Calculated properties

| compound | symmetry | theory | result |
|---|---|---|---|
| Sc4CoPd2 | R-3m | r2SCAN meta-GGA | elastic stiffness constant C11 144 GPa; elastic stiffness constant C12 65.0 GPa; elastic stiffness constant C13 70.4 GPa; elastic stiffness constant C33 126 GPa; elastic stiffness constant C44 50.9 GPa; elastic stiffness constant C14 14.4 GPa |
| La3Mg3Ni2 | C2/m | r2SCAN meta-GGA | elastic stiffness constant C11 62.7 GPa; elastic stiffness constant C12 40.6 GPa; elastic stiffness constant C13 20.0 GPa; elastic stiffness constant C22 69.4 GPa; elastic stiffness constant C23 35.2 GPa; elastic stiffness constant C33 94.3 GPa |
| LaPdGa3 | I4mm | r2SCAN meta-GGA | elastic stiffness constant C11 141 GPa; elastic stiffness constant C12 49.5 GPa; elastic stiffness constant C13 73.6 GPa; elastic stiffness constant C33 139 GPa; elastic stiffness constant C44 43.0 GPa; elastic stiffness constant C66 39.4 GPa |
| BaAl2Si2 | Cmcm | r2SCAN meta-GGA | elastic stiffness constant C44 34.5 GPa; elastic stiffness constant C55 48.3 GPa; elastic stiffness constant C66 22.2 GPa |